Bi at the Sn position (next to 4 S and 2 Te) in a sheet of Sn₂S₃Te (1 in 12) was studied in HISS, where its E_vac − E_CBM equals 6.22 eV. Within HSE06, the (11-20) surface of KTlAu2Te2 (space group P-3m1) (7.0 Å film) is found to have an E_vac − E_CBM of 3.22 eV.